Simulation summary

Q: What does r²SCAN+rVV10 give for triclinic C5H8O3S in No. 2?
A: The energy above the convex hull is 195 meV/atom, the atomisation energy per atom is 4.46 eV per atom and the density is 1.61 g/cm^3.

Q: What does r²SCAN+rVV10 with HSE06 band edges give for a F_Te center in orthorhombic TlAgTe in No. 62 (in the growth that favours it most)?
A: The formation energy (EF = Eg/2) is 1.73 eV.